Crystal  Space group  Functional  Result
barium aluminum tantalate  Fm3̄m, No. 225  PBEsol  volume of the conventional unit cell (40 atoms) 503.5 Å³; volume per atom 12.59 Å³
Ba₃Lu₂O₅Te  P4/mmm, No. 123  PBE  conventional cell volume (Z = 1) 228.6 Å³
IrInS  Pmn21  r2SCAN  unit cell volume (Z = 2) 111.2 Å³
Li₂PtBr₆  Fm3̄m, No. 225  PBEsol  cell volume 993.3 Å³; number of atoms in the cell 36
tau-manganese aluminum  -  AM05  volume of the conventional unit cell 25.44 Å³; number of atoms in the cell 2; volume per atom 12.72 Å³
Ti₂TaSi₆  C222, No. 21  r2SCAN+SOC  cell volume V (18 atoms) 254.0 Å³
Rb₇K₅O₆  Amm2, No. 38  r2SCAN+rVV10  unit cell volume 958.7 Å³; number of atoms in the cell 36
willemite-type zinc germanate  -  SevenNet-l3i5 (machine-learned potential)  cell volume (hexagonal axes) 1752 Å³; number of atoms in the cell 126
In₂Al₂NP₃  P3m1, No. 156  GFN1-xTB (tight binding)  volume of the unit cell (8 atoms) 174.0 Å³
Cu₃In₂AlO₆  C2/m, No. 12  PBE  conventional cell volume 310.3 Å³; number of atoms in the cell 24
LaZnSbO  P4/nmm  HSE06  volume of the unit cell 171.9 Å³; number of atoms in the cell 8
Nd₂Fe₄Co₁₃  R3m, No. 160  r2SCAN  cell volume (hexagonal axes, 57 atoms) 754.7 Å³; volume per atom 13.24 Å³
ZrS  I41md  PBEsol  unit-cell volume 138.1 Å³; number of formula units Z 4; volume per atom 17.27 Å³
Mg₃Zn₄STe₆  R3m, No. 160  PBEsol  volume of the unit cell (hexagonal axes, 42 atoms) 1204 Å³
ordered Ta₀.₈Nb₀.₂N  P6̄m2, No. 187  PBEsol  unit-cell volume 106.5 Å³; number of atoms in the cell 10
CH3N3O2Se  P-1  r2SCAN+D3(BJ)-ATM  volume of the unit cell (Z = 2) 234.7 Å³; volume per atom 11.73 Å³
Ag6Zn7  R-3m  r2SCAN  volume of the conventional unit cell (hexagonal axes, Z = 3) 601.0 Å³; volume per atom 15.41 Å³
GaCr₄Se₈  F4̄3m, No. 216  r2SCAN  cell volume V (52 atoms) 1129 Å³; volume per atom 21.71 Å³
ordered Cs₀.₅Li₀.₅Au  I4̄2d, No. 122  r2SCAN  unit cell volume (16 atoms) 501.6 Å³
CdAlH₅  Immm, No. 71  HSE06  unit cell volume 149.2 Å³; number of formula units Z 2
HfTi₂Fe  P4/mmm, No. 123  PET-OMat-S (machine-learned potential)  unit cell volume (Z = 1) 64.66 Å³
zinc-blende SiGe  F-43m  PET-MAD-S 1.6 (machine-learned potential)  unit cell volume 171.3 Å³; number of formula units Z 4
Mg₄STe₃  Amm2, No. 38  PBEsol  unit cell volume 485.2 Å³; number of formula units Z 2
NOClF₄  I4cm, No. 108  PBEsol+D3(BJ)  volume of the unit cell (28 atoms) 354.1 Å³
La₂Zr₂BiPb  Imma, No. 74  PET-MAD-S 1.6 (machine-learned potential)  conventional cell volume (24 atoms) 707.5 Å³
Sc₄SeN₃  Pm3̄m, No. 221  PBEsol  cell volume (8 atoms) 106.6 Å³
Na₂CaMgAs₂  P4̄m2, No. 115  PET-OMat-S (machine-learned potential)  cell volume 159.8 Å³; number of formula units Z 1; volume per atom 26.63 Å³
silver chromium disulfide  R3m, No. 160  PET-OMat-S (machine-learned potential)  volume of the conventional unit cell (hexagonal axes, 12 atoms) 222.0 Å³
iron phosphorus trisulfide  C2/m, No. 12  PBE  volume of the conventional unit cell (Z = 4) 449.8 Å³
NaB₁₂CP  Ima2, No. 46  r2SCAN  conventional cell volume (Z = 4) 483.6 Å³; volume per atom 8.060 Å³
BaPbS₂  Pm, No. 6  r2SCAN  volume of the unit cell (Z = 1) 123.4 Å³
CaCdCu₄O₆  Pmm2, No. 25  HSE06  cell volume (Z = 1) 146.0 Å³